* tetragonal GaIn4Pt (I4_1/amd, No. 141): r²SCAN density of states at the Fermi energy including spin-orbit interaction 0.33 per eV per atom
* orthorhombic MgSi (Pnma, No. 62): r²SCAN principal EFG component Vzz at the Mg site -0.72 ×10²¹ V/m², (Vxx − Vyy)/Vzz at the Mg site 0.37, magnitude of CQ(Mg) 3.45 MHz, highest nuclear quadrupole resonance frequency of magnesium 1.01 MHz, principal EFG component Vzz at the Si site -1.28 ×10²¹ V/m², (Vxx − Vyy)/Vzz at the Si site 0.74